{"compound": "Cr3B4", "space_group": "#71", "method": "BEEF-vdW", "unit cell volume [Å³]": 112.0, "number of formula units Z": 2}
{"compound": "YF3", "space_group": "Fm-3m", "method": "SevenNet-l3i5 (machine-learned potential)", "cell volume V [Å³]": 174.7, "number of formula units Z": 4}
{"compound": "GaAl4As4Sb", "space_group": "#119", "method": "DFT-PBEsol", "cell volume [Å³]": 481.6, "number of atoms in the cell": 20, "volume per atom [Å³]": 24.08}
{"compound": "CsPaS3", "space_group": "#194", "method": "DFT-r2SCAN", "cell volume V [Å³]": 649.4, "number of formula units Z": 4}
{"compound": "Y2SiGe3", "space_group": "#20", "method": "DFT-r2SCAN", "cell volume [Å³]": 506.4, "number of formula units Z": 4, "volume per atom [Å³]": 21.10}
{"compound": "Rb3AlP2", "space_group": "#72", "method": "DFT-r2SCAN", "volume of the unit cell [Å³]": 768.5, "number of atoms in the cell": 24}
{"compound": "Ga3NPAs", "space_group": "#8", "method": "MACE-MPA-0 (machine-learned potential)", "unit cell volume (24 atoms) [Å³]": 443.8, "volume per atom [Å³]": 18.49}
{"compound": "RbCaScS3", "space_group": "#11", "method": "r2SCANh", "unit cell volume (12 atoms) [Å³]": 290.9, "volume per atom [Å³]": 24.24}
{"compound": "RuAl2", "space_group": "#139", "method": "DFT-PBEsol", "cell volume (6 atoms) [Å³]": 82.66, "volume per atom [Å³]": 13.78}
{"compound": "Ca2SnSiO6", "space_group": "#12", "method": "DFT-HSE06", "conventional cell volume [Å³]": 214.8, "number of formula units Z": 2}
{"compound": "CaTaNO2", "space_group": "I4/mcm", "method": "DFT-r2SCAN", "cell volume (20 atoms) [Å³]": 244.1, "volume per atom [Å³]": 12.21}
{"compound": "La4TiO4Se4", "space_group": "#12", "method": "DFT-HSE06", "unit cell volume (26 atoms) [Å³]": 571.2}
{"compound": "tetragonal PbTiO3", "space_group": "#99", "method": "DFT (LDA)", "volume of the conventional unit cell (Z = 1) [Å³]": 60.61}
{"compound": "Nb4Ru8Li3In", "space_group": "#221", "method": "DFT-PBEsol", "unit cell volume (16 atoms) [Å³]": 228.8, "volume per atom [Å³]": 14.30}
{"compound": "rhombohedral Sb", "space_group": "#166", "method": "revPBE+D3", "unit cell volume (hexagonal axes) [Å³]": 172.7, "number of atoms in the cell": 6, "volume per atom [Å³]": 28.78}
{"compound": "Ba15MgO4F24", "space_group": "Cm", "method": "PBE0", "volume of the conventional unit cell (Z = 2) [Å³]": 1857}
{"compound": "CuAsS2", "space_group": "#160", "method": "MACE-MPA-0 (machine-learned potential)", "conventional cell volume (hexagonal axes, Z = 3) [Å³]": 261.9}
{"compound": "Y2SnTe4", "space_group": "#12", "method": "DFT-HSE06", "unit cell volume [Å³]": 500.5, "number of formula units Z": 2}
{"compound": "Ba2Sr2BeO5", "space_group": "#2", "method": "DFT-r2SCAN", "unit-cell volume [Å³]": 327.8, "number of formula units Z": 2}
{"compound": "MgCd4HgSe6", "space_group": "#8", "method": "SevenNet-0 (machine-learned potential)", "cell volume (24 atoms) [Å³]": 711.4}
{"compound": "NbSn2Se2Te4", "space_group": "#156", "method": "rVV10", "conventional cell volume (Z = 1) [Å³]": 259.9}
{"compound": "ZrTiPd2Sn2", "space_group": "#115", "method": "PET-MAD-S 1.6 (machine-learned potential)", "conventional cell volume [Å³]": 123.2, "number of atoms in the cell": 6}
{"compound": "TaAu2", "space_group": "#139", "method": "HISS", "cell volume (6 atoms) [Å³]": 102.8}
{"compound": "MgWPt6", "space_group": "Fm-3m", "method": "DFT-r2SCAN", "unit cell volume [Å³]": 484.5, "number of atoms in the cell": 32}
{"compound": "PtCu2Al3", "space_group": "#123", "method": "SevenNet-0 (machine-learned potential)", "unit cell volume [Å³]": 83.40, "number of atoms in the cell": 6, "volume per atom [Å³]": 13.90}
{"compound": "Mn3Co3Ga2", "space_group": "#166", "method": "SevenNet-l3i5 (machine-learned potential)", "volume of the conventional unit cell (hexagonal axes, Z = 3) [Å³]": 291.1}
{"compound": "Li2LaAlO4", "space_group": "I-42m", "method": "DFT-PBEsol", "unit cell volume (16 atoms) [Å³]": 177.3}
{"compound": "MnNiTe2O8", "space_group": "#164", "method": "HSE12s", "remark": "doubtful: the run may have ended in a false, metastable or unconverged electronic or spin state", "unit cell volume [Å³]": 155.1, "number of atoms in the cell": 12}
{"compound": "Cs2CdAsH", "space_group": "#11", "method": "PET-OMat-S (machine-learned potential)", "cell volume [Å³]": 362.4, "number of formula units Z": 2, "volume per atom [Å³]": 36.24}
{"compound": "Au(HF2)F4", "space_group": "C2", "method": "r2SCAN+rVV10", "unit cell volume (Z = 2) [Å³]": 186.2}
{"compound": "Tb4Ga13", "space_group": "#229", "method": "DFT-r2SCAN", "volume of the unit cell (34 atoms) [Å³]": 652.8}
{"compound": "HfPdSi", "space_group": "#62", "method": "DFT-r2SCAN", "cell volume (Z = 4) [Å³]": 192.2}